Computed values

r²SCAN run on orthorhombic V₃CP(130) [Cmcm] finished: WF = 4.3 eV
r²SCAN run on orthorhombic Hf₅Zr₅Sn₆ [Amm2] finished: per-atom electron population of the occupied Hf(5d) states = 3.2, occupied Hf 5d band center relative to the Fermi level = -1.97 eV, per-atom electron population of the occupied Zr(4d) states = 3.0, occupied Zr 4d band center relative to the Fermi level = -1.74 eV, per-atom electron population of the occupied Sn(5s) states = 1.3, occupied Sn 5s band center relative to the Fermi level = -8.20 eV